{"formula": "film of V2AlC(0001) on AgLaOS(001)", "xc": "r2SCAN+rVV10", "shortest interatomic distance across the interface [Å]": 2.56}
{"formula": "SrCdInSbO6", "sg": "R3", "xc": "HSE", "formation energy per atom [eV atom⁻¹]": -1.78}
{"formula": "NaCaRh4Ge4", "sg": "P4/mmm", "xc": "r²SCAN", "volume per atom [Å³/atom]": 17.8}
{"formula": "Ag6SiO4(SO4)", "sg": "I41/amd", "xc": "r2SCAN with spin–orbit coupling", "remark": "The undoped crystal's own electrons and holes change the coefficient by 10 μV/K or more up to 10¹⁹ per cm³ at 300 K, up to 10²⁰ at 600 K and up to 10²⁰ at 900 K, and the second set's often at heavier doping and lower temperature too. Those values, of which some even have their sign reversed, hang on the gap, and on giving electrons and holes the same relaxation time. r2SCAN usually makes a gap too narrow. HSE06 gives these bands a gap of 0.90 eV", "undoped electrical conductivity over relaxation time at 300 K [×10¹⁸ per Ω m s]": 0.24, "undoped electrical conductivity over relaxation time at 600 K [×10¹⁸ per Ω m s]": 1.5, "undoped electrical conductivity over relaxation time at 900 K [×10¹⁸ per Ω m s]": 3.4}
{"formula": "Al4V2O9", "sg": "P-3c1", "xc": "r2SCAN+U", "formation energy per atom [eV atom⁻¹]": -3.07}
{"formula": "In2SnSe", "sg": "I-42d", "xc": "r2SCAN+rVV10", "one-dimensional rms displacement of In atoms at 298 K [Å]": 0.141, "one-dimensional rms displacement of Sn atoms at 298 K [Å]": 0.136, "one-dimensional rms displacement of Se atoms at 298 K [Å]": 0.123}
{"formula": "SrScMg2", "sg": "P4/mmm", "xc": "r²SCAN", "Vzz(Sr) [×10²¹ V/m²]": -4.21, "EFG asymmetry parameter η at the Sr site": 0.00, "absolute value of the nuclear quadrupole coupling constant of strontium [MHz]": 31.0, "highest nuclear quadrupole resonance frequency of strontium [MHz]": 5.17, "Vzz(Sc) [×10²¹ V/m²]": 2.39, "EFG asymmetry parameter η at the Sc site": 0.00}
{"formula": "TiBrCl", "sg": "Pmn21", "xc": "r2SCAN+U+rVV10 shifted to the HSE06 gap", "calculated absorption onset relative to the band gap [eV]": 0.10, "absorption threshold for vertical transitions at α = 10 μm⁻¹ [eV]": 2.85, "linear absorption coefficient (direct transitions, 589 nm) [per μm]": 0.00, "limiting efficiency of a 0.5-micrometre-thick solar cell based on the direct absorption spectrum [%]": 6.7}
{"formula": "Mn2Rh2S5", "sg": "P3m1", "xc": "r2SCAN+rVV10", "formation energy per atom [eV atom⁻¹]": -0.81}
{"formula": "KAgCO3", "sg": "Ibca", "xc": "r²SCAN", "potassium phonon band centre [1/cm]": 137, "silver phonon band centre [1/cm]": 107, "carbon phonon band centre [1/cm]": 987, "oxygen phonon band centre [1/cm]": 493}
{"formula": "InGa5Al2N8", "sg": "P-42m", "case": "neutral Al self-interstitial (Al_i), 32 atoms/cell", "xc": "r²SCAN", "maximum host-atom displacement Δr_max [Å]": 0.867}
{"formula": "Sc6NiIn2", "sg": "P-62m", "xc": "r²SCAN", "average net Bader charge per Sc atom [e]": 1.27, "average net Bader charge per Ni atom [e]": -3.10, "average net Bader charge per In atom [e]": -2.27}
{"formula": "Ba6Rh2PBr3", "sg": "C2/m", "xc": "r2SCAN+rVV10 shifted to the HSE06 gap", "n∞": 2.88, "high-frequency relative permittivity": 8.29, "n(589 nm)": 3.29, "zero-frequency electronic birefringence Δn(0)": 0.155, "birefringence at 589 nm": 0.081, "absorption threshold for vertical transitions at α = 1 μm⁻¹ [eV]": 1.48}
{"formula": "Na3Cd2AsO6", "sg": "C2/m", "xc": "r²SCAN", "nearest-neighbour As–O distance [Å]": 1.87, "nearest-neighbour Cd–O distance [Å]": 2.29, "nearest-neighbour Na–O distance [Å]": 2.31}
{"formula": "Au5Cu", "sg": "P4/mmm", "xc": "HSE", "lowest optical phonon frequency at Γ (imaginary shown as negative) [1/cm]": 37.16}
{"formula": "YPdAuSi2", "sg": "I-4m2", "xc": "r²SCAN", "Vzz(Si) [×10²¹ V/m²]": 0.59}